Calculated properties

With r²SCAN+rVV10, we obtain for P6/mmm YSi2(10-10) on P6/mmm SrAg5(0001) a work per unit area to separate the interface into two free surfaces of 2.03 J m-2, a shortest distance across the interface of 2.47 Å and a junction contact potential of 0.50 eV.

Calculations on F-43m CdSe(110) on P4/nmm LaCuOSe(100) with r²SCAN+rVV10 yield a work per unit area to separate the interface into two free surfaces of 0.542 J m-2, a shortest distance across the interface of 2.69 Å and an interfacial dipole shift of 0.783 eV.

With r²SCAN+rVV10, we obtain for a Mg$_2$V$_2$O$_7$(001)/CuGaS$_2$(110) stack a work per unit area to separate the interface into two free surfaces of 0.478 J m-2, a shortest distance across the interface of 1.95 Å and an interfacial dipole shift of -0.609 eV.

With r²SCAN+rVV10, we obtain for Fm-3m HfB12(100) on P4/nmm WO3(001) (remark: this method failed a lab check: work of separation) a work per unit area to separate the interface into two free surfaces of 1.48 J m-2.